PtZrSnSe6 (P-31c) by rev-vdW-DF2 → unit cell volume (Z = 2) 446.2 Å³
Hf6Tl3C4 (No. 187) by r²SCAN → unit cell volume 220.0 Å³, number of atoms in the cell 13
rock-salt lithium hydride by r²SCAN+rVV10 → unit cell volume 63.92 Å³, number of formula units Z 4
BaCuGe3 (No. 107) by PBEsol → unit cell volume 204.8 Å³, number of formula units Z 2
W2CoRuCu3Ni (C2/m) by r²SCAN → unit cell volume (16 atoms) 203.0 Å³, volume per atom 12.69 Å³
Mg2SeS (No. 160) by r²SCAN+rVV10 → unit cell volume (hexagonal axes) 290.8 Å³, number of atoms in the cell 12
Mg2Fe12P7 (No. 6) by r²SCAN → unit cell volume 259.1 Å³, number of formula units Z 1
ZnCd3TeSe3 (No. 160) by HSE06 → unit cell volume (hexagonal axes) 694.1 Å³, number of formula units Z 3, volume per atom 28.92 Å³
TbNiSn (Pnma) by PBE → unit cell volume 246.7 Å³, number of formula units Z 4
Ca2Zr3O8 (No. 12) by HSE06 → unit cell volume (26 atoms) 371.4 Å³
TaTe5 (Cmcm) by PBE → unit cell volume 831.8 Å³, number of formula units Z 4
CaNbNO2 (No. 99) by MACE-MPA-0 (machine-learned potential) → unit cell volume (Z = 1) 69.35 Å³, volume per atom 13.87 Å³
HfZrSn2S8 (No. 119) by PBEsol → unit cell volume (24 atoms) 556.9 Å³
La4Rh6O19 (I23) by r²SCAN → unit cell volume 720.9 Å³, number of formula units Z 2, volume per atom 12.43 Å³
MoBr3 (Pmmn) by optB88-vdW → unit cell volume 459.2 Å³, number of atoms in the cell 16
Ti2AlN (No. 194) by PET-OMat-S (machine-learned potential) → unit cell volume (Z = 2) 106.1 Å³, volume per atom 13.27 Å³